Simulation summary

Sr4Pd3P (space group No. 25)
functional: r2SCAN
energy above hull: 50 meV/atom
cohesive energy: 3.63 eV/atom
states at Fermi level: 0.39 per eV per atom
unenhanced Sommerfeld coefficient: 7.44 mJ/(mol K²)
density: 5.32 g/cm³

Sc2NbCo5B2 (space group No. 127)
functional: r2SCAN
energy above hull: 52 meV/atom
cohesive energy: 5.44 eV/atom
states at Fermi level: 0.33 per eV per atom
unenhanced Sommerfeld coefficient: 7.8 mJ/(mol K²)
density: 7.07 g/cm³

RhPd2PtGa2 (space group No. 26)
functional: r2SCAN
energy above hull: 3 meV/atom
cohesive energy: 4.77 eV/atom
states at Fermi level: 0.38 per eV per atom
unenhanced Sommerfeld coefficient: 5.34 mJ/(mol K²)
density: 12.46 g/cm³
formation energy with spin-orbit coupling: -0.589 eV/atom

LaSc2Cu2Ga2 (space group No. 166)
functional: r2SCAN
energy above hull: 46 meV/atom
cohesive energy: 4.11 eV/atom
states at Fermi level: 0.34 per eV per atom
unenhanced Sommerfeld coefficient: 5.53 mJ/(mol K²)
density: 5.82 g/cm³

Ag5Au6Zn (space group C2/m)
functional: r2SCAN
energy above hull: 42 meV/atom
cohesive energy: 3.09 eV/atom
states at Fermi level: 0.29 per eV per atom
unenhanced Sommerfeld coefficient: 8.2 mJ/(mol K²)
density: 14.41 g/cm³
formation energy with spin-orbit coupling: -0.067 eV/atom

AcReN2H (space group P4/mmm)
functional: r2SCAN
energy above hull: 13 meV/atom
cohesive energy: 5.41 eV/atom
states at Fermi level: 0.24 per eV per atom
unenhanced Sommerfeld coefficient: 2.80 mJ/(mol K²)
density: 11.76 g/cm³
formation energy with spin-orbit coupling: -0.801 eV/atom

ZnGa2Al4 (space group No. 166)
functional: r2SCAN
energy above hull: 65 meV/atom
cohesive energy: 3.01 eV/atom
states at Fermi level: 0.35 per eV per atom
unenhanced Sommerfeld coefficient: 5.74 mJ/(mol K²)
density: 4.63 g/cm³

YPd2Al (space group No. 194)
functional: r2SCAN
energy above hull: 0.0 meV/atom
cohesive energy: 4.94 eV/atom
states at Fermi level: 0.54 per eV per atom
unenhanced Sommerfeld coefficient: 5.04 mJ/(mol K²)
density: 7.29 g/cm³

Co3PdPt4 (space group No. 65)
functional: r2SCAN
energy above hull: 19 meV/atom
cohesive energy: 5.24 eV/atom
states at Fermi level: 0.63 per eV per atom
unenhanced Sommerfeld coefficient: 11.92 mJ/(mol K²)
density: 15.84 g/cm³
formation energy with spin-orbit coupling: -0.105 eV/atom

Y4AgAl12 (space group No. 229)
functional: r2SCAN
energy above hull: 14 meV/atom
cohesive energy: 4.11 eV/atom
states at Fermi level: 0.33 per eV per atom
unenhanced Sommerfeld coefficient: 13.1 mJ/(mol K²)
density: 4.00 g/cm³

Ca4N4Se (space group No. 62)
functional: r2SCAN
energy above hull: 57 meV/atom
cohesive energy: 4.40 eV/atom
states at Fermi level: 0.37 per eV per atom
unenhanced Sommerfeld coefficient: 7.74 mJ/(mol K²)
density: 3.15 g/cm³

Fe5Rh6Zn (space group No. 71)
functional: r2SCAN
energy above hull: 3 meV/atom
cohesive energy: 5.09 eV/atom
states at Fermi level: 0.54 per eV per atom
unenhanced Sommerfeld coefficient: 15.4 mJ/(mol K²)
density: 9.94 g/cm³

anti-ThCr2Si2-type Er2BiO2 (space group I4/mmm)
functional: r2SCAN
remark: 4f levels left out
energy above hull: 0.0 meV/atom
states at Fermi level: 0.11 per eV per atom
unenhanced Sommerfeld coefficient: 1.30 mJ/(mol K²)
density: 9.82 g/cm³
formation energy with spin-orbit coupling: -2.991 eV/atom

Li4Cu3AcF12 (space group No. 204)
functional: r2SCAN
energy above hull: 29 meV/atom
cohesive energy: 4.45 eV/atom
states at Fermi level: 0.76 per eV per atom
unenhanced Sommerfeld coefficient: 36.0 mJ/(mol K²)
density: 5.29 g/cm³

MoFe2 (space group No. 227)
functional: r2SCAN
energy above hull: 149 meV/atom
cohesive energy: 4.84 eV/atom
states at Fermi level: 1.00 per eV per atom
unenhanced Sommerfeld coefficient: 7.11 mJ/(mol K²)
density: 8.85 g/cm³

Ca2Ir3Al (space group No. 166)
functional: r2SCAN
energy above hull: 30 meV/atom
cohesive energy: 5.50 eV/atom
states at Fermi level: 0.62 per eV per atom
unenhanced Sommerfeld coefficient: 8.70 mJ/(mol K²)
density: 10.64 g/cm³
formation energy with spin-orbit coupling: -0.640 eV/atom

Ag3PuI2Cl6 (space group No. 12)
functional: r2SCAN+U
energy above hull: 66 meV/atom
states at Fermi level: 0.50 per eV per atom
unenhanced Sommerfeld coefficient: 14.2 mJ/(mol K²)
density: 4.96 g/cm³
states at Fermi level with spin-orbit coupling: 0.64 per eV per atom

ScHfCu2Sn2 (space group P3m1)
functional: r2SCAN
energy above hull: 14 meV/atom
cohesive energy: 4.55 eV/atom
states at Fermi level: 0.37 per eV per atom
unenhanced Sommerfeld coefficient: 5.28 mJ/(mol K²)
density: 8.70 g/cm³
formation energy with spin-orbit coupling: -0.434 eV/atom

Zr5Mn4In (space group No. 123)
functional: r2SCAN
energy above hull: 124 meV/atom
cohesive energy: 4.47 eV/atom
states at Fermi level: 0.69 per eV per atom
unenhanced Sommerfeld coefficient: 16.2 mJ/(mol K²)
density: 6.67 g/cm³

LaCoIn2 (space group No. 63)
functional: r2SCAN
energy above hull: 152 meV/atom
cohesive energy: 3.71 eV/atom
states at Fermi level: 0.36 per eV per atom
unenhanced Sommerfeld coefficient: 3.40 mJ/(mol K²)
density: 8.07 g/cm³

Sc5AuZn4 (space group P4/mmm)
functional: r2SCAN
energy above hull: 3 meV/atom
cohesive energy: 3.45 eV/atom
states at Fermi level: 0.71 per eV per atom
unenhanced Sommerfeld coefficient: 16.7 mJ/(mol K²)
density: 6.09 g/cm³
formation energy with spin-orbit coupling: -0.510 eV/atom

MnIr5 (space group No. 38)
functional: r2SCAN
energy above hull: 76 meV/atom
cohesive energy: 6.58 eV/atom
states at Fermi level: 0.96 per eV per atom
unenhanced Sommerfeld coefficient: 13.56 mJ/(mol K²)
density: 20.01 g/cm³
formation energy with spin-orbit coupling: -0.108 eV/atom

YRuAl (space group Pbcm)
functional: r2SCAN
energy above hull: 19 meV/atom
cohesive energy: 5.25 eV/atom
states at Fermi level: 0.64 per eV per atom
unenhanced Sommerfeld coefficient: 4.56 mJ/(mol K²)
density: 6.17 g/cm³

Ba4GaI2Br (space group P2/m)
functional: r2SCAN+rVV10
energy above hull: 17 meV/atom
cohesive energy: 3.46 eV/atom
states at Fermi level: 0.37 per eV per atom
unenhanced Sommerfeld coefficient: 7.04 mJ/(mol K²)
density: 4.80 g/cm³
formation energy with spin-orbit coupling: -1.409 eV/atom